Task: estimate the r2SCAN + SOC result for 6H-perovskite Ba3CaSb2O9.
Answer: spin-orbit-induced spin splitting in the valence band 0.00 meV, valence-band spin-splitting strength αv 0.00 eV Å, magnitude of the conduction-band spin splitting 0.00 meV and linear spin-splitting coefficient of the conduction band 0.00 eV Å

Measurements on CrSb (P63/mmc) find an ordered moment of 2.8 μB (NiAs type, for Cr, neutron diffraction).
Task: estimate the DFT (r2SCAN) result for NiAs-type CrSb.
Answer: maximum spin moment within an atomic sphere 3.24 μB, splitting between spin-up and spin-down bands averaged over the top 1 eV of filled states 0.337 eV, mean spin-splitting energy over the first 1 eV of the unoccupied bands 0.25 eV, maximum current spin polarization 0.0 % and total energy of the lowest non-AM ordering minus that of the lowest AM ordering 80 meV per magnetic atom

Q: What does DFT (r2SCAN) give for Ge2 Ir2 U1 (#129)?
A: The cell volume per atom is 18 Å^3/atom.

Task: estimate the r2SCAN+rVV10 result for the (103) surface of MgZnGe2As4 (I-4) (remark: may be polar).
Answer: surface energy 0.9 J m-2

Q: What does DFT (r2SCAN) give for TaPt3 (Pm-3m) (-1% biaxial strain in the (110) plane)?
A: The average DOS within approximately ±0.2 eV of the Fermi level is 1.172 states/eV per atom, the ⟨vF⟩ is 2.656 10⁵ m/s, the E_strain is 2.719 meV per atom and the mean biaxial stress (tension positive) is -2.693 GPa.

Q: What does DFT (r2SCAN) give for La4PdS7 (C2/m)?
A: The La 5d orbital occupancy per atom is 1.7, the La 4f orbital occupancy per atom is 0.2, the DOS-weighted average of E − EF over occupied La 4f states is -1.28 eV, the Pd 4d orbital occupancy per atom is 8.9, the DOS-weighted average of E − EF over occupied Pd 4d states is -2.49 eV and the S 3p orbital occupancy per atom is 4.7.

Task: estimate the DFT (r2SCAN) result for spinel Yb2MnS4.
Answer: Yb 5d orbital occupancy per atom 1.9, Yb 4f orbital occupancy per atom 13.3, DOS-weighted average of E − EF over occupied Yb 4f states -1.55 eV, Mn 3d orbital occupancy per atom 5.3, DOS-weighted average of E − EF over occupied Mn 3d states -2.51 eV and S 3p orbital occupancy per atom 4.8

Q: What does r2SCAN+rVV10 give for Bi1 In1 Sn2 (#59)?
A: The ε′(633 nm) is -38 and the imaginary permittivity ε″ at 633 nm is 32.

Q: What does r2SCAN with hybrid band edges give for 4H-SiC with a B0.7Sc0.3O0.91N0.39 overlayer (remark: a learned potential made the glass)?
A: The ΔEv (barrier for holes) is 1.358 eV.

Task: estimate the DFT (r2SCAN) result for Cd4Al6O12Se (I-43m).
Answer: cell volume per atom 15 Å^3/atom

Task: estimate the DFT (r2SCAN) result for Hf1 Ni2 Pt1 (#123).
Answer: shear elastic modulus 103 GPa and E-modulus 266 GPa

Q: What does DFT (r2SCAN) give for O1 Sc1 Ti1 (#129) (remark: metallic, and in good metals electrons carry most of the heat)?
A: The ratio of bulk modulus to shear modulus is 1.97, the compressional wave velocity is 7.43 km s⁻¹, the transverse acoustic velocity is 4.09 km s⁻¹, the vm is 4.55 km s⁻¹, the T_Debye is 572 K and the glass limit of κ_lat is 1.5 W/m-K.

Q: What does r2SCAN with HSE06 band edges give for interstitial N in Ge3N4 (P31c) (in equilibrium with the phases into which the crystal would decompose) (remark: further charges may be stable)?
A: The defect formation energy of the +1 charge state for EF at the valence band edge is 2.27 eV, the defect formation energy of the 0 charge state for EF at the valence band edge is 4.91 eV, the defect formation energy of the -1 charge state for EF at the valence band edge is 7.25 eV and the defect formation energy of the -2 charge state for EF at the valence band edge is 10.43 eV.

Q: What does DFT (PBEsol) give for the (10-11) facet of Co3 Fe2 (#166) (d_slab = 8.5 Å) (remark: not the ground state)?
A: The surface energy is 2.9 J m-2.

Q: What does DFT (r2SCAN) give for Ni2 Pd1 Te2 (#15)?
A: The interband part of Im ε(ω) at a photon energy of 0.5 eV is 78, the interband part of Im ε(ω) at a photon energy of 0.75 eV is 36, the interband part of Im ε(ω) at a photon energy of 1 eV is 29, the interband part of Im ε(ω) at a photon energy of 1.25 eV is 28, the interband part of Im ε(ω) at a photon energy of 1.5 eV is 22 and the interband part of Im ε(ω) at a photon energy of 2 eV is 14.

Task: estimate the hybrid DFT (HSE06) result for P-4m2 InGaAs2(001) [zincblende (100)] on I-42d CdSnAs2(100), fit 4 (remark: not checked against measurements).
Answer: VBO (InGaAs2 relative to CdSnAs2) -0.05 eV and CBO (InGaAs2 relative to CdSnAs2) 0.35 eV